Computed values

LDA predicts that α-manganous sulfide (remark: not the ground state) has a unit-cell volume of 117.4 Å³, a number of atoms in the cell of 8 and a volume per atom of 14.67 Å³.

SevenNet-l3i5 (machine-learned potential) predicts that Sc2AlBi3 (P-6m2) has a unit-cell volume (6 atoms) of 168.2 Å³.

r2SCAN gives Sr6GaN5 (P63/mcm) a unit-cell volume (Z = 2) of 500.6 Å³.

PBEsol gives Y2AuCu (Amm2) a unit-cell volume of 176.4 Å³, a number of formula units Z of 2 and a volume per atom of 22.05 Å³.

PBE+D3(BJ) predicts that Cr4SeTe3 (P4mm) (remark: not the ground state) has a unit-cell volume of 161.9 Å³ and a number of formula units Z of 1.

r2SCAN gives SnB2VO6 (R-3) a unit-cell volume (hexagonal axes, 30 atoms) of 325.5 Å³.

r2SCAN gives Nb2V3Si3 (Ibam) a unit-cell volume of 453.1 Å³ and a number of formula units Z of 4.

MACE-MPA-0 (machine-learned potential) gives AlRu (P63/mmc) a unit-cell volume of 55.81 Å³ and a number of formula units Z of 2.

PET-OMat-S (machine-learned potential) gives Fe3Ir2PdNi6 (Pmm2) a unit-cell volume of 145.8 Å³, a number of formula units Z of 1 and a volume per atom of 12.15 Å³.

r2SCAN predicts that silver tantalate (AgTaO3) (R-3c) has a unit-cell volume (hexagonal axes) of 363.6 Å³, a number of atoms in the cell of 30 and a volume per atom of 12.12 Å³.

PBE predicts that zinc-blende gallium bismide has a unit-cell volume of 267.8 Å³, a number of formula units Z of 4 and a volume per atom of 33.48 Å³.

PBEsol gives GdY3Ga4O12 (Pm) a unit-cell volume (Z = 1) of 219.7 Å³ and a volume per atom of 10.98 Å³.

PBEsol gives GaAl2N3 (Imm2) a unit-cell volume of 129.2 Å³, a number of atoms in the cell of 12 and a volume per atom of 10.77 Å³.

SevenNet-l3i5+D3(BJ) (machine-learned potential) gives alpha-cristobalite-like carbon dioxide (P41212) a unit-cell volume of 93.37 Å³ and a number of formula units Z of 4.

LDA gives GaAlBAs3 (C2221) a unit-cell volume (Z = 4) of 450.9 Å³ and a volume per atom of 18.79 Å³.

PET-OMat-S (machine-learned potential) predicts that MnFe2Co3 (P2/m) has a unit-cell volume (Z = 1) of 62.34 Å³.

PET-OMAD-S (machine-learned potential) predicts that platinum (Pt) has a unit-cell volume (4 atoms) of 59.99 Å³.

r2SCAN+rVV10 gives Al3AsS3 (P63mc) a unit-cell volume (14 atoms) of 303.2 Å³ and a volume per atom of 21.66 Å³.

r2SCAN+rVV10 predicts that LiI (Fm-3m) has a unit-cell volume of 212.2 Å³ and a number of atoms in the cell of 8.

r2SCAN predicts that SrGaSiH (P3m1) has a unit-cell volume (Z = 1) of 74.99 Å³ and a volume per atom of 18.75 Å³.

PET-OMat-S (machine-learned potential) gives ScGaN2 (P3m1) a unit-cell volume (4 atoms) of 52.92 Å³.

PBEsol gives Hf4Mn3Ir (Pmmm) a unit-cell volume of 125.3 Å³ and a number of atoms in the cell of 8.

LDA predicts that HfSnO4 (P21/m) has a unit-cell volume (Z = 2) of 133.0 Å³.

PBEsol gives WAlSe4 (C2/m) a unit-cell volume (24 atoms) of 497.4 Å³.

r2SCAN predicts that MgRuO3 (P6322) has a unit-cell volume (Z = 2) of 108.9 Å³.

PBEsol predicts that aluminium arsenide (AlAs) (P42/mnm) has a unit-cell volume (Z = 4) of 191.7 Å³.

PET-MAD-S 1.6 (machine-learned potential) gives Nb3Sb (Pm-3n) a unit-cell volume (8 atoms) of 148.1 Å³.

r2SCAN+rVV10 predicts that RbInP2Se7 (C2) has a unit-cell volume (22 atoms) of 646.4 Å³ and a volume per atom of 29.38 Å³.

r2SCAN gives SnReF6 (Fm-3m) a unit-cell volume of 653.8 Å³ and a number of formula units Z of 4.

PBEsol gives MgZnO2 (P-4m2) a unit-cell volume of 47.39 Å³ and a number of formula units Z of 1.

PBE gives aluminium nitride (AlN) a unit-cell volume of 42.76 Å³ and a number of atoms in the cell of 4.

r2SCAN+U gives titanous chloride (TiCl3) (P-1) a unit-cell volume of 205.8 Å³ and a number of formula units Z of 2.